## Mo2Mn21C6 (space group Fm-3m)
r²SCAN results
net magnetization: 0.57 T
spin polarization at E_F: 18 %

## CeMoF6 (space group P312)
r2SCAN+U results
μ_Ce: 0.95 μ_B
μ_Mo: 1.76 μ_B

## Cs4Ga2Se5 (space group P-1), at 300 K
r2SCAN+rVV10 results
κ_ph ∥ a: 0.28 W/m·K
lattice contribution to the b-axis thermal conductivity: 0.46 W/m·K
c-axis lattice thermal conductivity: 0.39 W/m·K

## SiClF3 (space group R3m)
r2SCAN+rVV10 results
compression modulus: 9 GPa

## Zr13Pt2 (space group P-1)
r²SCAN results
Fermi-level DOS including spin-orbit effects: 1.01 per eV per atom
cohesive energy with SOC: 5.80 eV per atom

## BiCuSe2 (space group Pnma)
r2SCAN + spin-orbit coupling results
remark: The undoped crystal's own electrons and holes change the coefficient by 10 μV/K or more up to 10¹⁹ per cm³ at 600 K and up to 10²⁰ at 900 K, and the second set's often at heavier doping and lower temperature too. Those values, of which some even have their sign reversed, hang on the gap, and on giving electrons and holes the same relaxation time. r2SCAN usually makes a gap too narrow
c-axis Seebeck coefficient α_c (undoped, T = 300 K): -473 μV K⁻¹
c-axis Seebeck coefficient α_c (undoped, T = 600 K): -241 μV K⁻¹
c-axis Seebeck coefficient α_c (undoped, T = 900 K): -136 μV K⁻¹

## Pm-3m SrTiO3(110) on R3c BiAlO3(11-20)
r2SCAN+rVV10 with HSE06 band edges results
hole barrier from SrTiO3 into BiAlO3: -0.0648 eV

## SnZnTe2, 2D form
GGA-PBEsol results
remark: doubtful
EA: 4.65 eV

## HfAg5 (space group P4/mmm), +1% biaxial strain in the (001) plane
r2SCAN+SOC results
remark: doubtful
strain energy: 1.071 meV atom⁻¹

## TiGe (space group P6_3/mmc)
rSCAN results
formation energy: -0.56 eV per atom

## C5H8O3S2 (space group P2_1/c)
r2SCAN+rVV10 shifted to the HSE06 gap results
E_onset (direct absorption, α = 1/μm): 4.26 eV
computed absorption edge offset above E_g: 0.19 eV
E_onset (direct absorption, α = 10/μm): 4.40 eV
α_direct at λ = 589 nm: 0.00 per μm
ideal PCE at 0.5 μm absorber thickness (direct transitions only): 0.0 %

## Ba2AgAl4Si3 (space group P-4m2)
r²SCAN results
V_zz at the Ba nucleus: -3.44 ×10²¹ V/m²
electric field gradient asymmetry η at the barium nucleus: 0.54
Ba NQCC (absolute value): 19.6 MHz
highest zero-field quadrupole resonance frequency of the Ba nuclei: 10.3 MHz
V_zz at the Ag nucleus: -10.0 ×10²¹ V/m²
electric field gradient asymmetry η at the silver nucleus: 0.00

## BaCoF6 (space group R-3m), (11-20) surface, 7.3 Å film
r2SCAN+rVV10 results
maximum local spin moment: 3.447 μ_B

## M'-type YTaO4, (010) surface, 2 O termination above Y, from the bulk band edges
HSE results
surface ionization potential: 8.67 eV

## 4H-Ag (space group P6_3/mmc), dilute Sc impurity
r²SCAN results
remark: it replaces Ag
enthalpy of solution from the pure element: -0.53 eV
E_sol at the solubility limit: 0.40 eV
solute relaxation volume: 3.2 Å³ per solute atom

## CaLaBi (space group I4/mmm)
r2SCAN+rVV10 results
interband part of Im ε(ω) at a photon energy of 0.5 eV: 16
interband part of Im ε(ω) at a photon energy of 0.75 eV: 14
interband part of Im ε(ω) at a photon energy of 1 eV: 8.6
interband part of Im ε(ω) at a photon energy of 1.25 eV: 7.4
interband part of Im ε(ω) at a photon energy of 1.5 eV: 6.3
interband part of Im ε(ω) at a photon energy of 2 eV: 9.4